Computed values

YICl (C2/m) by r²SCAN+rVV10 → CB effective mass m_n* within the layers 0.94 m_0, n-type DOS effective mass 2.4 m_0, N_c at room temperature 9.6e+19 per cm³, separation between the lowest conduction band and the next one of the same spin 0.34 eV, effective mass (holes) 2.8 m_0, in-plane hole mass 2.3 m_0
C₁₂H₁₂Cl₄CuN₂ (P1̄) by r²SCAN+rVV10 → second-order elastic constant C11 21.0 GPa, second-order elastic constant C12 8.5 GPa, second-order elastic constant C13 12.4 GPa, second-order elastic constant C22 84.8 GPa, second-order elastic constant C23 27.0 GPa, second-order elastic constant C33 26.8 GPa
Mn₄Pt₅ (I4/mmm) by LDA → D_calc 16.39 g/cc, Fermi-level density of states 0.49 per eV per atom
Li2ZnTi3O8 (P213) by r²SCAN → cell length a 8.347 Å, D_calc 4.008 g/cc, ⟨d_NN⟩ 1.918 Å, smallest first-neighbour distance of titanium 1.858 Å, longest Ti–neighbour distance in the first coordination sphere 2.071 Å; vs experiment: Li2ZnTi3O8 (ordered spinel, P4332): density = 3.97 g/cm³ (X-ray density)
V₂WO₈ (Cmm2), -1% (001) biaxial strain by r²SCAN → effective mass of electrons 0.83 m_0
TiW₃S₅Te₃ (P3m1) by rVV10 → incompressibility 49 GPa
Mg₂BN₂Br (C2/c) by AMSET without the carriers' screening of phonons (r²SCAN's bands fitted to HSE06's, with spin-orbit coupling) → AMSET-calculated hole mobility μ_h at 600 K 1 cm²/Vs, AMSET-calculated p-type power factor maximized over carrier concentration at 600 K 1.9 μW/(cm K²), AMSET-predicted Seebeck coefficient α at n_h = 10¹⁹ cm⁻³ and T = 600 K 524 μV/K, p-type zT_max at 600 K for an assumed κ_lat 0.11, hole mobility μ_h at 600 K along the second-highest-mobility axis (AMSET) 1 cm²/Vs, inverse hole lifetime due to polar phonons in the impurity-free crystal at 600 K 1000.9 per ps
ZrRh3B (Pm-3m) by r²SCAN → wavelength of the reflectance dip 580 nm, R_min at the reflectivity dip 44 %
Si₀.₈₇La₀.₁₃O₁.₂₄₅N₀.₄₆ glass by r²SCAN (remark: a learned potential made the glass) → calculated band gap E_g including band-tail states 3.609 eV
Y₂V₂O₇ (C2/m), N at the O position (site 3 of 3), on 1 of 21 sublattice sites by PBEsol → net spin magnetization integrated over the cell 5 μ_B, largest local spin magnetic moment μ_spin 0.908 μ_B
Y₄Si₂O₇S₃ (I4₁/amd), S vacancy, site at 0 0.75 0.12, multiplicity 4, Wyckoff letter a by r²SCAN with HSE06 band edges (remark: further charges may be stable) → number of singly occupied orbitals in the +2 charge state 0.00, number of singly occupied orbitals in the +1 charge state 1, number of singly occupied orbitals in the 0 charge state 0.00
Ti₁₂InGa₃ (Pmmm) by r²SCAN → shortest Ti–Ti distance 2.50 Å, first-neighbor distance r(Ti–Ga) 2.79 Å, first-neighbor distance r(Ti–In) 2.87 Å
C₂₁H₂₈Cl₆O₃ (P1) by HSE06 → calculated band gap 3.94 eV
Zn3CdTa2N6 (C2) by vdW-DF-C09 (remark: doubtful: it includes the strain energy of another functional's geometry) → enthalpy of formation -0.76 eV atom⁻¹
A-La₂O₃, F–vacancy defect pair (F_O–V_La) by HSE06 (remark: F_O–v_La can rearrange into a lower defect) → metastable trap level E_t − E_v (2-/-) 0.89 eV, metastable trap depth E_c − E_t (2-/-) 4.42 eV
Y₃Mg₂Rh₃Zn (Amm2) by r²SCAN → Y-4d N(E_F) per eV per Y atom 0.66, Rh-4d N(E_F) per eV per Rh atom 0.29, Zn-3d N(E_F) per eV per Zn atom 0.008